DFT results

Calculations on ordered Ga0.5Al0.5Sb in R3m with HSE06+D3 yield a conventional cell volume (hexagonal axes, 12 atoms) of 334.6 Å³.
Calculations on AlIn3O6 in Cm with SevenNet-l3i5 (machine-learned potential) yield a unit cell volume of 255.8 Å³, a number of formula units Z of 2 and a volume per atom of 12.79 Å³.
With GGA-PBEsol, we obtain for BaSr2Zr3O9 in P-3m1 a volume of the conventional unit cell (15 atoms) of 214.0 Å³ and a volume per atom of 14.27 Å³.
Calculations on Ta2W2Co in I4/mmm with LDA (remark: not the ground state; doubtful) yield a volume of the unit cell of 150.6 Å³ and a number of atoms in the cell of 10.